First-principles data

rhombohedral MnAg4O2 (space group R-3m) was studied in DFT (r2SCAN), where its cell volume (hexagonal axes) equals 301.3 Å³ and its number of atoms in the cell equals 21. cubic MgNi3B (space group Pm-3m) was studied in MACE-MPA-0 (machine-learned potential), where its unit-cell volume (5 atoms) equals 57.45 Å³. Within r2SCAN+U, monoclinic Li4NiFe3O8 (space group C2/m) is found to have a cell volume V (Z = 2) of 286.1 Å³. tetragonal Ca2SnPBr3 (space group P4/mmm) was studied in SevenNet-l3i5 (machine-learned potential), where its volume of the unit cell (7 atoms) equals 206.9 Å³. Within DFT (r2SCAN), orthorhombic Ti3NbSi2Ge2 (space group Pmmm) is found to have a unit cell volume of 124.6 Å³ and a number of atoms in the cell of 8. Within PET-OMat-S (machine-learned potential), rhombohedral LaNi4Al3 (space group R-3m) is found to have a volume of the conventional unit cell (hexagonal axes, 24 atoms) of 365.6 Å³. Within SCAN, luzonite-type In0.25Ga0.75P (space group P-43m) is found to have a cell volume of 173.3 Å³ and a number of atoms in the cell of 8. MgNi2Al (space group Fm-3m) was studied in DFT (r2SCAN), where its unit cell volume equals 200.2 Å³ and its number of formula units Z equals 4. Within DFT (r2SCAN), cubic Ta3Sn (space group Pm-3n) is found to have a volume of the unit cell (Z = 2) of 148.2 Å³. MgIr3Si7 (space group R-3c) was studied in DFT (r2SCAN), where its cell volume V (hexagonal axes) equals 976.1 Å³ and its number of formula units Z equals 6. Within TPSS, rhombohedral ordered Ga0.25Al0.75P0.75Sb0.25 (space group R3m) is found to have a unit cell volume (hexagonal axes, 24 atoms) of 545.5 Å³ and a volume per atom of 22.73 Å³. Within DFT (r2SCAN), epsilon-FeSi (space group P213) is found to have a volume of the unit cell of 85.35 Å³ and a number of formula units Z of 4. trigonal Al2NP (space group P3m1) was studied in PET-MAD-S 1.6+D3(BJ) (machine-learned potential), where its unit cell volume (4 atoms) equals 58.87 Å³. cubic BaSrInSbO6 (space group F-43m) was studied in r2SCAN+rVV10, where its conventional cell volume equals 550.4 Å³, its number of formula units Z equals 4 and its volume per atom equals 13.76 Å³. Within DFT (PBEsol), hexagonal Zr6RuSi2 (space group P-62m) is found to have a unit cell volume (9 atoms) of 171.9 Å³ and a volume per atom of 19.10 Å³. Within DFT (r2SCAN), tetragonal Ta2NiPt9 (space group P4/mmm) is found to have a unit cell volume (12 atoms) of 183.0 Å³ and a volume per atom of 15.25 Å³. rhombohedral Co3SeS (space group R3) was studied in DFT (r2SCAN), where its cell volume (hexagonal axes) equals 227.7 Å³ and its number of atoms in the cell equals 15. Within DFT (r2SCAN), monoclinic Tl2SrF8 (space group C2/m) is found to have a volume of the unit cell of 286.0 Å³ and a number of formula units Z of 2. orthorhombic AlB3As4 (space group Imm2) was studied in DFT-LDA, where its unit cell volume (Z = 2) equals 303.5 Å³. Within DFT (r2SCAN), monoclinic NaY2CuS4 (space group C2/m) is found to have a volume of the unit cell of 709.1 Å³, a number of atoms in the cell of 32 and a volume per atom of 22.16 Å³. Within DFT (r2SCAN), MgHfGe3O9 (space group R-3) is found to have a cell volume V (hexagonal axes, Z = 6) of 850.1 Å³. Within HSE06+D3(BJ), Zr3Se2Te4 (space group P-3m1) is found to have a volume of the unit cell of 237.3 Å³ and a number of atoms in the cell of 9. Within DFT (PBEsol), In5Au2Sb7 (space group R3m) is found to have a volume of the unit cell (hexagonal axes) of 1367 Å³ and a number of formula units Z of 3. Within DFT (PBEsol), tetragonal TaSbS5 (space group I4mm) is found to have a volume of the unit cell of 459.7 Å³, a number of formula units Z of 2 and a volume per atom of 32.84 Å³. Within r2SCAN+rVV10, trigonal IrPtO4 (space group P-3m1) is found to have a conventional cell volume of 68.80 Å³ and a number of atoms in the cell of 6. Within hybrid DFT (HSE06), orthorhombic YAlO3 (space group Pnma) is found to have a unit-cell volume of 202.6 Å³ and a number of formula units Z of 4. hexagonal Fe6GaGe (space group P-6m2) was studied in DFT (r2SCAN), where its unit-cell volume equals 97.44 Å³, its number of atoms in the cell equals 8 and its volume per atom equals 12.18 Å³. LaAsO (space group I41/amd) was studied in DFT (r2SCAN), where its unit-cell volume equals 486.7 Å³ and its number of atoms in the cell equals 24. tetragonal BaAl2AgGe (space group I4mm) was studied in DFT (PBEsol), where its volume of the unit cell equals 220.5 Å³ and its number of atoms in the cell equals 10. Within hybrid DFT (HSE06), orthorhombic ordered GeZr0.5Ti0.5O4 (space group Imm2) is found to have a volume of the conventional unit cell of 250.2 Å³ and a number of atoms in the cell of 24. orthorhombic ScTiNi (space group Pnma) was studied in hybrid DFT (HSE06), where its volume of the conventional unit cell equals 200.7 Å³ and its number of atoms in the cell equals 12. Within hybrid DFT (HSE06), trigonal MgLaCo2P2 (space group P-3m1) is found to have a unit cell volume (6 atoms) of 92.38 Å³.